First-principles data

With r²SCAN+D3(BJ), we obtain for In3GaSe2S2 (space group R3m, rhombohedral) (at 4.5 gigapascals) a volumetric change of -10.18 %.

With hybrid DFT (HSE06), we obtain for AlB2N2P (space group P3m1, trigonal) (at 2 gigapascals) a volumetric change of -0.889 %.